At the r2SCAN level, ZnMoN2 (zinc molybdenum nitride) (P63mc, No. 186) shows a Zn phonon band center of 180 cm⁻¹, a Mo phonon band center of 295 cm⁻¹ and a N phonon band center of 572 cm⁻¹.
According to r2SCAN+U, InCrVF6 (indium chromium vanadium fluoride) (P312, No. 149) has an In phonon band center of 53 cm⁻¹, a Cr phonon band center of 332 cm⁻¹, a V phonon band center of 255 cm⁻¹ and a F phonon band center of 293 cm⁻¹.